Computed values

According to r²SCAN shifted to the HSE06 gap, hexagonal Cm(BF4)3 (space group P6_3/m, hexagonal) has an onset of direct absorption at 1 per μm of 8.67 eV, a calculated onset above band gap of 0.70 eV, an onset of direct absorption at 10 per μm of 8.79 eV, a direct absorption at 589 nm of 0.00 per μm and an efficiency of an ideal solar cell 0.5 μm thick by direct absorption of 0.0 %. According to r2SCAN, Ti5AgSn3 (space group P63/mcm) has a mean Bader charge (Ti) of 1.07 e, a mean Bader charge (Ag) of -0.83 e and a mean Bader charge (Sn) of -1.50 e. At the PBEsol level, Ta6SnAu (space group Pm-3) shows a density of states within about 0.4 eV of the Fermi level of 1.180 states/eV per atom and an energy of mixing from Ta3Sn and Ta3Au in the Pm-3n structure of 30.78 meV/atom. According to r2SCAN, tetragonal RbTl2Cu2F7 (space group I4/mmm, tetragonal) has a states at Fermi level with spin-orbit coupling of 0.15 per eV per atom. According to r2SCAN, La3Pd8In (space group R3m) has a calculated band gap of 0.00 eV. At the r²SCAN with spin–orbit coupling level, tetragonal HfMnPd14 (space group P4/mmm, tetragonal) shows an orbital moments (spins along c, Hf) of -0.002 μB and an orbital moments (spins along a, Hf) of -0.002 μB. According to r2SCAN, hexagonal RbLuO2 (space group P6_3/mmc, hexagonal) has an energy above hull of 0.0 meV/atom, a cohesive energy of 5.64 eV/atom and a density of 7.49 g/cm³. When RbLuO2 (R-3m) is measured, the density is 7.6 g/cm³. According to a learned potential, non-crystalline Si–La–Al–Ti–O (18 at.% Si, 13.7 at.% La, 2.5 at.% Al, 1.8 at.% Ti and 64 at.% O) has a density of 4.066 g/cm³, a number density of 68.286 atoms/nm³ and a mean coordination of the cations of 5.285. At the r2SCAN level, In migration by the vacancy mechanism in C (space group Fd-3m) (diamond-cubic, on C's site, paired with a vacancy of C, charge -2, unpaired electrons: 1) (remark: r2SCAN's barrier changed by -0.86 eV from the smaller supercell to the larger, so it may not be converged in the cell's size) shows a migration barrier (in all three dimensions) of 10.06 eV and a top of the highest hop in which the guest moves of 10.06 eV. According to r2SCAN, the (10-1) surface plane of monoclinic ScB3O6 (space group C2, monoclinic) has a surface energy of 0.79 J/m2. According to r2SCAN, rhombohedral BaZn(CO3)2 (space group R-3, rhombohedral) has a quadrupole coupling size (Zn) of 1.39 MHz, a highest NQR line (Zn) of 0.417 MHz, a field gradient Vzz (C) of 2.97 ×10²¹ V/m², a field gradient's asymmetry (C) of 0.00, a field gradient Vzz (O) of -12.8 ×10²¹ V/m² and a field gradient's asymmetry (O) of 0.96. According to r2SCAN, tetragonal Ti12PdZn3 (space group P4/mmm, tetragonal) has a mean Bader basin volume (Ti) of 14.0 Å³, a mean Bader basin volume (Pd) of 26.0 Å³ and a mean Bader basin volume (Zn) of 21.6 Å³.